InGaZnO₄ (P2/m), V_{O}-Li_{Zn}, chemically ordered alloy | HSE06 | binding energy (positive if they attract) (Fermi level at the valence band's top) 0.01 eV | binding energy (positive if they attract) (Fermi level at mid-gap) 0.80 eV | binding energy (positive if they attract) (Fermi level at the conduction band's bottom) 0.12 eV | binding energy (positive if they attract) (between neutral defects) 2.36 eV
monoclinic HfO₂, V_{Hf}-F_{O} | HSE06 (remark: the host may rearrange around F_O–v_Hf(+1); the host may rearrange around v_Hf(0)) | binding energy (positive if they attract) (F_O(+1) + v_Hf(0) → F_O–v_Hf(+1)) 0.20 eV
alpha-Al₂O₃ (R-3c), Hᵢ-Si_{Al} | HSE06 | binding energy (positive if they attract) (Fermi level at the valence band's top) -0.37 eV | binding energy (positive if they attract) (Fermi level at mid-gap) -0.37 eV | binding energy (positive if they attract) (between neutral defects) 3.28 eV
monoclinic Ga₂O₃, S_{O}-F_{O} | HSE06 | binding energy (positive if they attract) (F_O(+1) + S_O(+2) → F_O–S_O(+3)) -0.50 eV | binding energy (positive if they attract) (F_O(+1) + S_O(0) → F_O–S_O(+1)) 0.11 eV
4H-SiC, Nᵢ-Ti_{Si} | HSE06 (remark: Ti_Si–N_i can rearrange into a lower defect; N_i can rearrange into a lower defect) | binding energy (positive if they attract) (Fermi level at the valence band's top) 0.90 eV | binding energy (positive if they attract) (Fermi level at mid-gap) 1.16 eV | binding energy (positive if they attract) (Fermi level at the conduction band's bottom) 1.51 eV | binding energy (positive if they attract) (between neutral defects) 1.01 eV
beta-Si₃N₄ (P6₃/m), Oᵢ-V_{Si} | HSE06 (remark: v_Si–O_i(+2) can rearrange into a lower defect; v_Si–O_i can rearrange into a lower defect; v_Si can rearrange into a lower defect) | binding energy (positive if they attract) (v_Si(0) + O_i(+1) + h⁺ → v_Si–O_i(+2)) 4.33 eV